Calculated properties

According to r2SCAN, V3W13 (Amm2, orthorhombic) has a permittivity at 633 nm (ε1) of -1.2 and a permittivity at 633 nm (ε2) of 24.

At the r2SCAN with HSE06 band edges level, a N atom occupying an O lattice site in Tb3WO6(BO3) (P63, hexagonal) (Wyckoff position 6c at (0.13, 0.62, 0.22)) shows a unpaired electrons (charge +3) of 0.00, a unpaired electrons (charge +2) of 1, a unpaired electrons (charge +1) of 0.00, a unpaired electrons (charge 0) of 1 and a unpaired electrons (charge -1) of 0.00.

According to r2SCAN+rVV10, BaAl2Te4 (P4/nbm) has a distance to the next valence band of 0.00 eV.

According to BLYP, hedenbergite (CaFeSi2O6) has a formation energy of -2.60 eV/atom. Experimentally, it has a formation enthalpy of -2843.4 kJ/mol (hedenbergite, 298.15 K).

At the r2SCAN+rVV10 level, Ba2CaAl2As4 (C2/m, monoclinic) (temp. 300 K) shows a lattice thermal conductivity within one 100 nm grain (a) of 1.4 W/(m K), a lattice thermal conductivity within one 100 nm grain (b) of 3.2 W/(m K) and a lattice thermal conductivity within one 100 nm grain (c) of 1.3 W/(m K).

At the PBE0 level, KNaAg2C4N4 (P2/m, monoclinic) (external pressure of 2 GPa) shows a calculated band gap of 4.89 eV.

At the r2SCAN level, Sc3AsO7 (C2221, orthorhombic) shows a highest mode slope of 4.7 cm-1/GPa, a highest mode Gruneisen parameter of 0.99, a least Gruneisen parameter of modes from 50 cm-1 of -5.6 and a bulk modulus of 184 GPa.

At the r2SCAN level, Nb4GeB (P4/mcc, tetragonal) shows a quadrupole coupling size (Ge) of 59.0 MHz, a highest NQR line (Ge) of 9.84 MHz, a field gradient Vzz (B) of 1.24 ×10²¹ V/m², a field gradient's asymmetry (B) of 0.00, a quadrupole coupling size (B) of 1.22 MHz and a highest NQR line (B) of 0.608 MHz.

According to r2SCAN, Cr substituting for Cu in Cu (Fm-3m) (1 in 27) has a substitution energy of 0.68 eV.

According to PET-OMAD-S (machine-learned potential), BaSbAs (P3m1, trigonal) (remark: doubtful) has an elastic constant C11 of 60.47 GPa, an elastic constant C12 of 62.63 GPa, an elastic constant C13 of 13.74 GPa, an elastic constant C33 of 57.61 GPa and an elastic constant C44 of 15.60 GPa.

At the HSE06 level, BaPbTi2O6 (Pmm2, orthorhombic) shows a calculated smallest direct gap of 3.406 eV.

At the r2SCAN+rVV10 shifted to the HSE06 gap level, Ca2AsP (P-6m2, hexagonal) shows a refractive index at long wavelengths of 2.92, an electronic permittivity of 8.56, a refractive index at 589 nm of 3.68, a birefringence at long wavelengths of 1.073, a birefringence at 589 nm of 2.210 and an onset of direct absorption at 1 per μm of 2.17 eV.

At the HSE06 level, the (010) surface of marcasite-type RuSb2 (Pnnm) (ending in Sb over Ru, from the bulk band edges) shows a surface electron affinity of 4.76 eV.

According to r2SCAN, Ag5In2F12 (C2/m, monoclinic) has an elastic constant (C46) of 5.5 GPa.

According to HSE06, interstitial Al in InAl3Sb4 (P-43m) (remark: further charges may be stable) has a transition level above valence band (+3/+2) of 0.11 eV, a transition level below conduction band (+3/+2) of 1.40 eV, a transition level above valence band (+2/+1) of 0.34 eV, a transition level below conduction band (+2/+1) of 1.17 eV, a transition level above valence band (+1/0) of 1.48 eV and a transition level below conduction band (+1/0) of 0.03 eV.

According to r2SCAN+rVV10, C6H4IN3 (Cmce, orthorhombic) has a mean Bader basin volume (C) of 10.9 Å³, a mean Bader basin volume (H) of 4.6 Å³, a mean Bader basin volume (N) of 15.4 Å³ and a mean Bader basin volume (I) of 46.5 Å³.

At the HSE06 + SOC level, electrons in BiTa3O9 (P21/m) shows a Seebeck coefficient at 600 K (doping 1e+18 per cm³) of -781 μV/K, a Seebeck coefficient at 600 K (doping 1e+19 per cm³) of -583 μV/K, a Seebeck coefficient at 600 K (doping 1e+20 per cm³) of -385 μV/K and a Seebeck coefficient at 600 K (doping 1e+21 per cm³) of -190 μV/K.

At the PET-MAD-S 1.6 (machine-learned potential) level, MgCdZnTeSe2 (C2, monoclinic) shows a bulk modulus of 47 GPa.

According to HSE06+D3, C10H4N2S2 (P-1, triclinic) (biaxially strained by +1% in the (010) plane) has a calculated smallest direct gap of 3.003 eV and a hole mass (harmonic mean over directions) of 2.048 m_e.

At the r2SCAN+U level, MnIn2CrO6 (P1, triclinic) shows a mean electron effective mass of 2.60 m_e.

According to r2SCAN, Y6Pt2AsSe3 (C2/m) has an electrons per atom (filled shells, As 4p) of 4.0, a band centre from the Fermi level (filled shells, As 4p) of -2.91 eV, an electrons per atom (filled shells, Se 4p) of 4.7 and a band centre from the Fermi level (filled shells, Se 4p) of -4.27 eV.

According to r2SCAN, Ba3Mg7Pt4 (C2/m) has a mean Bader charge (Ba) of 1.12 e, a mean Bader charge (Mg) of 1.25 e and a mean Bader charge (Pt) of -3.02 e.

According to r2SCAN, Fr2BaP2O6 (R-3m, rhombohedral) has a volume of 19.6 Å³/atom.

According to r2SCAN, Na3TeO3F3 (R3, rhombohedral) has a nearest neighbours (Te–O) of 1.83 Å, a nearest neighbours (Te–F) of 2.03 Å, a nearest neighbours (Na–O) of 2.30 Å and a nearest neighbours (Na–F) of 2.34 Å.